Calculated properties

DFT-r2SCAN predicts that Li5ScCl8 in Cmmm has an electron density of states mass of 8.1 m_e, an effective density of conduction states at 300 K of 5.7e+20 per cm³, a distance to the next conduction band of 0.01 eV, a hole mass of 3.4 m_e, a hole density of states mass of 7.5 m_e and an effective density of valence states at 300 K of 5.1e+20 per cm³.